DFT results

orthorhombic GdMg$_5$Pt$_2$ (space group Immm, no. 71) by r2SCAN meta-GGA => volume of the unit cell 335.8 Å³, number of formula units Z 2
tetragonal ScPd$_6$Bi (space group P4/mmm, no. 123) by BEEF-vdW => volume of the unit cell (Z = 1) 138.2 Å³
Hf2V3Cr (space group R-3m) by HSE12s => volume of the unit cell (hexagonal axes) 282.5 Å³, number of atoms in the cell 18, volume per atom 15.69 Å³
rhombohedral Sc$_4$Co$_2$Cu (space group R$\bar{3}$m, no. 166) by DFT (PBEsol) => volume of the unit cell (hexagonal axes, Z = 3) 353.2 Å³
monoclinic MgAs$_3$P (space group Pc, no. 7) by r2SCAN meta-GGA => volume of the unit cell 225.4 Å³, number of atoms in the cell 10
Ga2B4N5P (space group P3m1) by rVV10 => volume of the unit cell (12 atoms) 140.1 Å³
cubic ZnTeO$_4$ (space group F$\bar{4}$3m, no. 216) by PET-OMAD-S (machine-learned potential) => volume of the unit cell (24 atoms) 650.8 Å³
zincblende BeTe by HSE06+D3 => volume of the unit cell 170.2 Å³, number of atoms in the cell 8, volume per atom 21.27 Å³
Mn2NbS6 (space group C2/m) by r2SCAN meta-GGA => volume of the unit cell (18 atoms) 358.0 Å³
rhombohedral LaAlO$_3$ (space group R$\bar{3}$c, no. 167) by DFT-LDA => volume of the unit cell (hexagonal axes) 316.1 Å³, number of atoms in the cell 30
tetragonal SrCu$_2$Sn$_2$ (space group I4/mmm, no. 139) by r2SCAN meta-GGA => volume of the unit cell (10 atoms) 224.8 Å³
tetragonal Mg$_8$Cu$_2$AlZn (space group P422, no. 89) by r2SCAN+D3(BJ) => volume of the unit cell 221.1 Å³, number of formula units Z 1
layered LiVO$_2$ (space group R$\bar{3}$m, no. 166) by r2SCAN meta-GGA => volume of the unit cell (hexagonal axes) 105.5 Å³, number of atoms in the cell 12, volume per atom 8.790 Å³
S3O5F6 (space group P1) by r2SCAN+D4 => volume of the unit cell 197.5 Å³, number of atoms in the cell 14
rhombohedral MgO$_2$ (space group R$\bar{3}$m, no. 166) by PET-OMat-S (machine-learned potential) => volume of the unit cell (hexagonal axes, 9 atoms) 93.06 Å³
rocksalt HgS by PBE+D3(BJ) => volume of the unit cell (8 atoms) 165.0 Å³
tetragonal CsTaTeO$_6$ (space group P4$_1$22, no. 91) by r2SCAN meta-GGA => volume of the unit cell (36 atoms) 551.2 Å³
cubic TiPdAuIn (space group F$\bar{4}$3m, no. 216) by HISS+SOC => volume of the unit cell (Z = 4) 270.8 Å³
garnet-type La$_3$Sc$_2$Ga$_3$O$_{12}$ by r2SCAN meta-GGA => volume of the unit cell (Z = 8) 2126 Å³
trigonal Li$_5$Ga$_2$Al$_2$ (space group P$\bar{3}$m1, no. 164) by DFT (PBEsol) => volume of the unit cell (Z = 1) 135.1 Å³
trigonal I (space group P3$_1$21, no. 152) by DFT (PBE) => volume of the unit cell (9 atoms) 429.8 Å³
orthorhombic IOF$_3$ (space group P2$_1$2$_1$2$_1$, no. 19) by r2SCAN+rVV10 => volume of the unit cell (Z = 4) 296.2 Å³, volume per atom 14.81 Å³
tetragonal LiKPdH$_2$ (space group I4mm, no. 107) by r2SCAN meta-GGA => volume of the unit cell (10 atoms) 163.0 Å³, volume per atom 16.30 Å³
tetragonal TaWV$_2$Ge$_2$ (space group P4mm, no. 99) by PET-MAD-S 1.6 (machine-learned potential) => volume of the unit cell 88.34 Å³, number of formula units Z 1